Calculated properties

durangite (NaAlAsO4F) / SevenNet-l3i5+D3(BJ) (machine-learned potential) / unit cell volume 360.2 Å³ / number of atoms in the cell 32 / volume per atom 11.25 Å³